Calculated properties

[r2SCAN] ordered Hf0.5Zr0.5Cu2Al (P-6m2): elastic constant (C11) = 251 GPa, elastic constant (C12) = 94.3 GPa, elastic constant (C13) = 85.4 GPa, elastic constant (C33) = 250 GPa, elastic constant (C44) = 76.7 GPa
[r2SCAN] SrGeTeO6 (P312), temperature: 300 K: median speed (heat carriers along the worst direction) = 1.9 km/s, median lifetime (heat carriers along the worst direction) = 14 ps
[r2SCAN+rVV10] C9H9N3O2S2 (P-1): energy above hull = 266 meV/atom, cohesive energy = 4.79 eV/atom, density = 1.67 g/cm³
[r2SCAN] YZnGe2 (I4/mmm): electrons per atom (filled shells, Y 4d) = 2.3, band centre from the Fermi level (filled shells, Y 4d) = -2.69 eV, electrons per atom (filled shells, Zn 3d) = 9.9, band centre from the Fermi level (filled shells, Zn 3d) = -7.76 eV, electrons per atom (filled shells, Ge 4s) = 1.5, band centre from the Fermi level (filled shells, Ge 4s) = -8.36 eV
[r2SCAN+rVV10] C26H32Cl2MnN4O2 (P-1): energy above hull = 123 meV/atom, cohesive energy = 4.80 eV/atom, density = 1.54 g/cm³
[r2SCAN] Ba5Pt2O9 (P321), at 300 K: frequency below which heat is carried (50%) = 35 cm-1, frequency below which heat is carried (90%) = 148 cm-1
[r2SCAN] SrZnGe2 (Cmcm): permittivity at 633 nm (ε1) = 0.51, permittivity at 633 nm (ε2) = 12
[r2SCAN] La3Zn3Sn2 (Cmcm): absorption of a small sphere in water (400 to 700 nm) = 17 μm²/μm³, absorption of a small sphere in water (700 to 1350 nm) = 5.5 μm²/μm³